Calculated properties

Calculations on Rb$_2$SnZn$_2$Te$_4$ (rubidium tin zinc telluride) [C2/m, No. 12] with PBEsol+U yield a volume of the conventional unit cell (Z = 2) of 593.5 Å³.

With r2SCAN meta-GGA, we obtain for Sn$_3$Ge$_4$Si$_3$ [Imm2, No. 44] a volume of the conventional unit cell of 507.7 Å³, a number of formula units Z of 2 and a volume per atom of 25.38 Å³.

With r2SCAN meta-GGA, we obtain for CaNb2O4 [Pbcm] a volume of the conventional unit cell (Z = 4) of 351.7 Å³ and a volume per atom of 12.56 Å³.

With r2SCAN+U, we obtain for orthorhombic holmium orthocobaltite a volume of the conventional unit cell (20 atoms) of 202.2 Å³.